Simulation summary

| Crystal | Space group | System | experimental value | Theory | Remark | Result |
|---|---|---|---|---|---|---|
| ScHf2ZrC3N | R3m | - | - | r2SCAN meta-GGA | - | crystallographic density Dx 9.06 g cm⁻³; E_compound − E_competing phases 66 meV atom⁻¹; cohesive energy of the solid 7.53 eV atom⁻¹; DOS(EF) 0.12 per eV per atom |
| Zr3AlC2 MAX phase | P63/mmc | - | density 5.77 g/cm³ (theoretical density from lattice parameters) | r2SCAN+rVV10 | - | crystallographic density Dx 5.65 g cm⁻³; E_compound − E_competing phases 21 meV atom⁻¹; cohesive energy of the solid 7.05 eV atom⁻¹; DOS(EF) 0.26 per eV per atom |
| SrAg2O2 | I41/amd | - | - | r2SCAN meta-GGA | - | crystallographic density Dx 6.68 g cm⁻³ |
| amorphous 27.5In2O3–55.1ZnO–17.4Al2O3 (mol%) | - | - | - | r2SCAN+rVV10 | a learned potential made the glass | dens. 5.579 g cm⁻³; E-modulus 108.937 GPa; average coordination number of the cations 4.786; average distance between bonded atoms 2.021 Å; formation energy E_f -2.066 eV atom⁻¹ |
| alpha-Na2PtO3 | C2/c | - | - | r2SCAN meta-GGA | - | crystallographic density Dx 7.16 g cm⁻³; E_compound − E_competing phases 6 meV atom⁻¹; cohesive energy of the solid 4.06 eV atom⁻¹ |
| Y2Sc2ZrP3 | Pnma | - | - | r2SCAN+rVV10 | - | crystallographic density Dx 4.66 g cm⁻³; E_compound − E_competing phases 83 meV atom⁻¹; cohesive energy of the solid 5.54 eV atom⁻¹; DOS(EF) 0.66 per eV per atom |
| NbCuSi | P4/nmm | - | - | r2SCAN meta-GGA | - | crystallographic density Dx 7.34 g cm⁻³; E_compound − E_competing phases -32 meV atom⁻¹; cohesive energy of the solid 5.52 eV atom⁻¹; DOS(EF) 0.15 per eV per atom |
| Li3Ti2V3FeCo4Ge5 | Imm2 | - | - | r2SCAN+rVV10 | - | crystallographic density Dx 6.88 g cm⁻³; E_compound − E_competing phases 63 meV atom⁻¹; cohesive energy of the solid 4.54 eV atom⁻¹ |
| PdMnO2 | R-3m | - | - | r2SCAN meta-GGA | - | crystallographic density Dx 6.926 g cm⁻³; mean nearest-neighbour distance 1.997 Å; a-axis lattice constant 2.977 Å; lattice parameter c 18.12 Å; average of the 6 shortest interatomic distances from the Mn site 1.991 Å |
| Y2Ag2Ga3 | C2/m | - | - | r2SCAN meta-GGA | - | crystallographic density Dx 7.110 g cm⁻³; mean nearest-neighbour distance 2.724 Å; a-axis lattice constant 10.65 Å; unit cell dimension b 4.390 Å; lattice parameter c 6.627 Å; β angle of the conventional unit cell 114.6 deg |
| rock-salt CaTe | Fm-3m | no spin | CaTe (B1, Fm-3m): density 4.33 g/cm³; CaTe (Fm-3m): cohesive energy 662 kJ/mol (heats of formation) | r2SCAN meta-GGA | - | crystallographic density Dx 4.28 g cm⁻³; cohesive energy of the solid 4.10 eV atom⁻¹ |
| Ag3Ga(PO4)2 | C2/m | - | - | r2SCAN meta-GGA | - | crystallographic density Dx 5.86 g cm⁻³ |
| TiV5W2 | I4/mmm | - | - | r2SCAN meta-GGA | - | crystallographic density Dx 9.69 g cm⁻³ |
| GeSb4Te4 | P-3m1 | - | GeSb4Te4 (trigonal): density 6.507 g/cm³ (calculated from X-ray cell) | r2SCAN+D4 | - | crystallographic density Dx 6.36 g cm⁻³; E_compound − E_competing phases 25 meV atom⁻¹; DOS(EF) 0.03 per eV per atom |